First-principles data

formula & space group & case & method & remark & result & observed \\
\hline
Rb$_{3}$CeSc$_{3}$Se$_{8}$ & No. 166 & - & r2SCAN+rVV10 shifted to the HSE06 gap & - & calculated absorption onset energy minus bandgap 0.46 eV; direct-transition absorption onset at α = 10 × 10⁴ cm⁻¹ 2.51 eV; 589 nm absorption coefficient due to k-conserving transitions 0.22 per μm; maximum theoretical PV efficiency for a 0.5-micrometer-thick absorber (direct absorption only) 14.2 % & - \\
RbMnGeBr$_{5}$ & No. 15 & - & r2SCAN+U+rVV10 & - & energy above hull (E$_{hull}$) 74 meV/atom; ρ 3.79 g/cc & - \\
Li(N$_{2}$H$_{4}$)$_{2}$(BH$_{4}$) & No. 29 & - & r2SCAN+rVV10 & - & electric field gradient V$_{zz}$ at Li -0.13 ×10²¹ V/m²; electric field gradient asymmetry η at the lithium nucleus 0.89; size of the Li NMR quadrupolar coupling C$_{Q}$ 0.126 MHz; highest ν$_{NQR}$(Li) 0.071 MHz; electric field gradient V$_{zz}$ at B -0.12 ×10²¹ V/m²; electric field gradient asymmetry η at the boron nucleus 0.37 & - \\
POF & No. 92 & - & PET-OMat-S (machine-learned potential) & - & volume 16.6 A^3/atom & - \\
AgAuF5 & C2/c & - & r2SCAN+rVV10 & - & modulus of rigidity (G) 12.2 GPa; modulus of elasticity in tension 32.9 GPa; Poisson's ratio σ 0.35; ρ 7.15 g/cc; hydrostatic bulk modulus 24.4 GPa; universal elastic anisotropy index 9.2 & - \\
Ca2Cu3ZnAl4 & P-4m2 & - & r2SCAN & - & worst-axis ρ$_{0λ}$ 16.7 ×10⁻¹⁶ Ω m² & - \\
CdBeSe$_{2}$ & No. 26 & 600 K & r2SCAN & - & κ$_{ph}$ ∥ a 4.4 W/m·K; κ$_{lat}$ (b axis) 3.2 W/m·K; lattice thermal conductivity κ$_{l}$ in the c direction 3.4 W/m·K & - \\
RbAs$_{2}$Cl$_{8}$ & No. 12 & - & r2SCAN+rVV10 & - & electron effective mass m* 9.90 m_e & - \\
Rh$_{3}$Sn$_{7}$ & No. 229 & - & r2SCAN & - & bulk modulus B$_{0}$ 111 GPa & - \\
GeS & No. 11 & 300 K & r2SCAN+rVV10 & - & κ$_{ph}$ ∥ a 3.4 W/m·K; κ$_{lat}$ (b axis) 7.9 W/m·K; lattice thermal conductivity κ$_{l}$ in the c direction 2.1 W/m·K & GeS (Pnma): thermal conductivity 2 W/(m K) (single crystal, 298 K, approximate) \\
ZnNi$_{4}$O$_{5}$ & No. 71 & - & r2SCAN+U & - & density-of-states mass of conduction electrons 0.30 m_e; effective density of states for electrons at T = 300 K 4.1e+18 cm^-3; energy offset of the next same-spin conduction band 0.32 eV; hole mass 1.6 m_e; effective hole mass for density of states calculations 3.7 m_e; effective density of states for holes at T = 300 K 1.8e+20 cm^-3 & - \\
YInO3 & R-3 & (11-20) surface & r2SCAN+rVV10 & - & specific surface energy 1.50 J/m² & - \\
Ca$_{2}$Ir$_{2}$ZnGa$_{3}$ & No. 8 & - & r2SCAN & - & perceptual lightness L* 80; CIELAB red-green coordinate a* 2; colour coordinate b* 7; chroma (C*$_{ab}$) 7 & - \\
Ag$_{2}$MgGeTe$_{4}$ & No. 121 & temperature: 300 & derived from AMSET without the carriers' screening of phonons (r2SCAN's bands fitted to HSE06's, with spin-orbit coupling), and from the phonons' Boltzmann equation (r2SCAN+rVV10) & - & figure of merit zT at 300 K and optimal hole doping, with κ$_{l}$ from first principles 0.25 & - \\
Ba$_{2}$Mg & No. 139 & - & r2SCAN & - & lowest zone-center optical phonon frequency (negative if imaginary) 57.40 cm-1 & - \\
Ti$_{4}$NbN$_{4}$ & No. 87 & spin-orbit: if heavy & r2SCAN with the coupling to phonons & - & Sommerfeld coefficient γ (r2SCAN, SOC-corrected where applicable) 13.28 mJ/(mol K²) & - \\
Tl$_{2}$HfSe$_{3}$ & No. 11 & vanadium substituting for Hf, in the growth regime where the defect forms most readily & r2SCAN+rVV10 with HSE06 band edges & further charges may be stable & formation energy at the VBM for charge state -1 0.55 eV; formation energy at the VBM for charge state -2 0.98 eV & - \\
Sr$_{2}$YbNbO$_{6}$ & No. 14 & - & B3LYP & - & E$_{form}$ -3.30 eV atom⁻¹ & - \\
SrRhCu2 & R3m & - & r2SCAN & - & σ$_{abs}$/V for a small spherical nanoparticle in water at λ = 400–700 nm 17 μm²/μm³; σ$_{abs}$/V for a small spherical nanoparticle in water at λ = 700–1350 nm 6.1 μm²/μm³ & - \\
K3Pr2PmSe6 & C2/m & - & r2SCAN+rVV10 shifted to the HSE06 gap & - & refractive index in the long-wavelength limit 2.29; ε$_{∞}$ 5.26; real refractive index (589 nm) 2.46; long-wavelength birefringence 0.140; birefringence Δn at 589 nm 0.195; Abbe value 9.5 & - \\
211 MAX phase Nb$_{2}$AlC & - & - & revPBE+D3 & without LO-TO splitting & highest-frequency Γ mode without LO–TO splitting 662 cm-1 & - \\
glassy O$_{0.6667}$Si$_{0.3333}$ & - & Sr substituting for Si, averaged over sites, Fermi level at the valence band maximum, referenced to fcc Sr and bulk elemental Si & r2SCAN & the same calculation in HSE06 failed its lab check; a learned potential made the glass & formation energy for q = 0 5.28 eV; formation energy for q = -1 7.95 eV; formation energy for q = -2 11.09 eV & - \\
(100) Cs$_{3}$TiCl$_{6}$ surface & No. 15 & terminated by half a plane of TiCl$_{2}$, with Cl beneath, from the bulk band edges & r2SCAN+U+rVV10 & - & surface ionisation energy 5.02 eV & - \\
Ba$_{3}$Si$_{6}$O$_{9}$N$_{4}$ & No. 143 & - & r2SCAN & - & 298 K rms displacement ⟨u_c²⟩^(1/2) of barium atoms 0.095 Å; rms thermal displacement of Ba atoms normal to the c axis at 298 K 0.085 Å; 298 K rms displacement ⟨u_c²⟩^(1/2) of silicon atoms 0.073 Å; rms thermal displacement of Si atoms normal to the c axis at 298 K 0.060 Å; 298 K rms displacement ⟨u_c²⟩^(1/2) of oxygen atoms 0.094 Å; rms thermal displacement of O atoms normal to the c axis at 298 K 0.093 Å & - \\